Simulation summary

| Formula | Symmetry | Case | Method | Remark | Result |
|---|---|---|---|---|---|
| Mn4AuGeC2 | P-6m2 | - | r2SCAN + SOC | - | Au orbital moment for magnetization along the c axis 0.029 μ_B; Au orbital moment for magnetization along the a axis 0.043 μ_B |
| cubic LaNi2(111) on a fcc Au(111) substrate | - | - | r2SCAN+rVV10 | - | separation work 2.75 J m-2; minimum interfacial distance 2.74 Å; contact potential difference (CPD) -1.87 eV |
| La2Cu4Ga3Ge | P-4m2 | - | r2SCAN | - | shear modulus μ 41.6 GPa; Young modulus 109 GPa; Poisson's ratio 0.31; theoretical density 7.39 g/cm3; bulk modulus 94.4 GPa; elastic anisotropy index Aᵁ 0.41 |
| Zr2PdGe | P4/mmm | - | PBEsol+DMFT | - | largest local d moment surviving at long times in the paramagnet 0.017 μ_B; largest instantaneous d-shell moment m_inst 0.791 μ_B; QP mass enhancement 1.004 |
| Zr2Ru3Sb2 | R3m | - | r2SCAN | - | ⟨V_Bader⟩(Zr) 13.7 Å3; ⟨V_Bader⟩(Ru) 19.1 Å3; ⟨V_Bader⟩(Sb) 22.0 Å3 |
| MgPd2Te | P4/mmm | - | r2SCAN | - | bulk modulus B_0 109 GPa |
| scheelite-type YVO4 | - | yttrium-on-vanadium antisite | r2SCAN with HSE06 band edges | further charges may be stable | zero-phonon transition energy for electron capture by the q = -1 defect 2.69 eV; Franck-Condon shift d_FC for capture of an electron by a center of charge -1 0.97 eV; average phonon energy ⟨ħω⟩ for electron trapping at a defect of charge -1 58 meV; lower bound on the HR factor for electron capture at charge -1 16.7; classical electron capture barrier for charge state -1 0.76 eV; luminescence band maximum for radiative capture of an electron by the defect with charge -1 1.72 eV |
| Au2Be | I4/mmm | - | r2SCAN | - | second-order elastic constant C11 213 GPa; second-order elastic constant C12 129 GPa; second-order elastic constant C13 137 GPa; second-order elastic constant C33 157 GPa; second-order elastic constant C44 36.5 GPa; second-order elastic constant C66 25.3 GPa |
| Y3ScAl8 | R3m | - | r2SCAN | - | imaginary part of the interband dielectric function at 0.5 eV 50; imaginary part of the interband dielectric function at 0.75 eV 29; imaginary part of the interband dielectric function at 1 eV 24; imaginary part of the interband dielectric function at 1.25 eV 27; imaginary part of the interband dielectric function at 1.5 eV 30; imaginary part of the interband dielectric function at 2 eV 37 |
| bcc Tb | - | - | r2SCAN | - | unscreened Drude plasma energy 4.76 eV; lowest plasmon frequency 12.61 eV; solar absorptance of an opaque sample 44 %; luminous transmittance T_lum for a 10 nm thin film 32 %; ⟨ε_2^inter⟩ (800–2500 nm) 14 |
| CsHfPS5 | P-1 | - | r2SCAN+rVV10 | - | E_above_hull 0.0 meV/atom; energy of cohesion 4.52 eV atom⁻¹; theoretical density 3.83 g/cm3; formation enthalpy with spin-orbit coupling -1.217 eV atom⁻¹ |
| ScHf2Zr7 | Immm | - | r2SCAN | - | V_zz(Sc) 3.83 ×10²¹ V/m²; Sc-site field-gradient asymmetry parameter 0.34; absolute value of eQV_zz/h at the scandium nucleus 20.4 MHz; highest ν_NQR(Sc) 4.32 MHz; V_zz(Hf) -8.90 ×10²¹ V/m²; Hf-site field-gradient asymmetry parameter 0.90 |
| Li2SnS3 | C2/c | - | r2SCAN | - | shear modulus μ 33 GPa; Young modulus 80 GPa |
| Pu2RuOsB8 | Amm2 | - | r2SCAN | not the ground state | net magnetic moment μ 0.79 Bohr magnetons per atom |
| AgIrS2 | P-3m1 | - | HSE06 | without LO-TO splitting | highest Γ-point phonon frequency 339 cm⁻¹ |
| RhCu4 | I4/m | - | r2SCAN | - | theoretical density 9.88 g/cm3; E_compound − E_competing phases 23 meV/atom; energy of cohesion 4.18 eV atom⁻¹; density of states at the Fermi level 0.37 per eV per atom |
| CaMgVI6 | P312 | biaxially strained by +1% in the (0001) plane | LDA | - | largest atomic spin magnetic moment 2.485 μ_B |
| Sr3Ag11 | Immm | - | r2SCAN | - | plasma frequency 4.77 eV; rms electron group velocity at E_F 8.00 ×10⁵ m/s; bulk resistivity × electron mean free path 18.2 ×10⁻¹⁶ Ω m²; smallest principal plasma frequency 4.54 eV; max. plasma freq. 5.13 eV; ρλ product along the best axis 15.8 ×10⁻¹⁶ Ω m² |
| AuTe2Cl | Cmcm | - | HSE06 + SOC | - | thermopower S (undoped, a direction, 300 K) 27 μV K⁻¹; thermopower S (undoped, a direction, 600 K) 40 μV K⁻¹; thermopower S (undoped, a direction, 900 K) 38 μV K⁻¹ |
| Ag2Al | Cmcm | - | r2SCAN | - | ratio of the second-largest to the largest principal plasma energy 0.95; flat-surface solar absorptance 26 %; plasmonic quality factor −ε_1/ε_2 at 1064 nm 1.60; optical reflectance for 1064 nm light 86 %; absolute reflectance anisotropy between polarizations at 1064 nm 11 points |
| CsKSnSeS2 | C2/m | - | r2SCAN+rVV10 shifted to the HSE06 gap | - | refractive index along the b axis at 589 nm 2.03; refractive index along a* (λ = 589 nm) 2.14; refractive index for 589 nm light polarised parallel to the c-axis 2.22 |
| ZrNb3 | Immm | - | r2SCAN | - | enthalpy of formation 0.07 eV atom⁻¹ |
| K2BaO2 | P-3m1 | - | LDA | doubtful | orientationally averaged effective hole mass (harmonic average) 4.836 m_e |
| K2MnTe2 | Ibam | - | r2SCAN | - | shear modulus μ 8 GPa; Young modulus 22 GPa |